First-principles data

With r2SCAN shifted to the HSE06 gap, we obtain for ZnBaAsF (space group P4/nmm, tetragonal) a theoretical onset above band gap of 1.57 eV, an onset of direct absorption at 10 per μm of 3.02 eV, a direct absorption at 589 nm of 0.26 per μm and an efficiency of an ideal solar cell 0.5 μm thick by direct absorption of 5.2 %.
Calculations on the VTc(110)/Ca2Nb2O7(110) interface with r2SCAN+rVV10 yield a shortest distance across of 1.83 Å and an interface dipole of 1.07 eV.
With r²SCAN, we obtain for AlGeP (space group P3m1, trigonal) a volume of 21.4 Å³/atom.
With SevenNet-l3i5 (machine-learned potential), we obtain for MgZrNi4 (space group F-43m) a volume of 13.5 Å³/atom.
Calculations on Mg2Zn3 (space group Cmce) with r²SCAN yield an elastic constant (C44) of 29.2 GPa, an elastic constant (C55) of 64.2 GPa and an elastic constant (C66) of 35.9 GPa.
Calculations on AlB3P2As2 (space group P3m1) with RPA@r2SCAN yield an energy of formation of -0.17 eV/atom.
With r²SCAN, we obtain for Ni2MgCa2 (space group Immm, orthorhombic) a mean Bader charge (Ca) of 1.26 e, a mean Bader charge (Mg) of 1.07 e and a mean Bader charge (Ni) of -1.79 e.
With DD-RSH-CAM, we obtain for a Cu_Ti center in rutile TiO2 (remark: further charges may be stable) a zero phonon line (electron capture at charge -1) of 3.09 eV, a relaxation energy (electron capture at charge -1) of 0.99 eV, a mean phonon energy (electron capture at charge -1) of 84 meV, a lower bound on the Huang Rhys factor (electron capture at charge -1) of 11.7, a classical barrier to nonradiative capture (electron capture at charge -1) of 1.12 eV and an emission peak if radiative (electron capture at charge -1) of 2.11 eV.
With r²SCAN, we obtain for SrPtIn2 (space group Cmcm) a rms displacement along one axis at 298 K (Sr) of 0.105 Å, a rms displacement along one axis at 298 K (Pt) of 0.092 Å and a rms displacement along one axis at 298 K (In) of 0.098 Å.
Calculations on Zn5BeSe6 (space group P3m1, trigonal) with PET-MAD-S 1.6 (machine-learned potential) yield a lowest optical phonon at the zone centre (negative if imaginary) of 34.90 cm⁻¹, a mean lattice thermal conductivity at 300 K of 14.12 W/(m K), a lattice thermal conductivity across the c axis at 300 K of 15.19 W/(m K), a lattice thermal conductivity along the c axis at 300 K of 11.99 W/(m K) and a mean lattice thermal conductivity at 300 K with a single isotope of each element of 14.89 W/(m K).
Calculations on SnSiO4 (space group Cmmm) (at 5 GPa) with r²SCAN yield a lowest optical phonon at the zone centre (negative if imaginary) of 136.5 cm⁻¹, a mean lattice thermal conductivity at 300 K of 36.30 W/(m K) and a mean lattice thermal conductivity at 300 K with a single isotope of each element of 37.98 W/(m K).
With r²SCAN, we obtain for TmCuS2 (space group Pnma) a powder d of 0.00 pm/V and a largest d with pump and harmonic polarised alike of 0.00 pm/V.